DFT results

Formula; Symmetry; Theory; Result
SnGe2C; R3m; r2SCAN+SOC; density of states within about 0.2 eV of the Fermi level 0.043 states/eV per atom
C14H18N4O4; P21/c; r2SCAN+rVV10; "electrons per atom (filled shells, N 2p) 3.8; band centre from the valence band top (filled shells, N 2p) -5.23 eV"
RbO(001) (Immm) with a LiF(100) (Fm-3m) overlayer, fit 4; -; r2SCAN+rVV10 with HSE06 band edges; "valence offset (film less substrate) -7.67 eV; conduction offset (film less substrate) 0.679 eV"
CeHf2N4; Cmcm; r²SCAN; "field gradient Vzz (Hf) 8.05 ×10²¹ V/m²; field gradient's asymmetry (Hf) 0.98; quadrupole coupling size (Hf) 656 MHz; highest NQR line (Hf) 126 MHz"
Cd2InPaO6; R3; r²SCAN; "field gradient Vzz (In) 1.18 ×10²¹ V/m²; field gradient's asymmetry (In) 0.00; quadrupole coupling size (In) 22.0 MHz; highest NQR line (In) 3.66 MHz; field gradient Vzz (Pa) 2.02 ×10²¹ V/m²; field gradient's asymmetry (Pa) 0.00"
In3UI7; P1; r2SCAN+U; net moment 0.18 μB/atom
ZrSi2O6; C2/c; HSE06, on the structure from r2SCAN; electronic permittivity in HSE06 2.88
Mg3Pd2Ga3; Cmcm; r²SCAN; "nearest neighbours (Pd–Ga) 2.48 Å; nearest neighbours (Mg–Ga) 2.80 Å; nearest neighbours (Mg–Pd) 2.82 Å"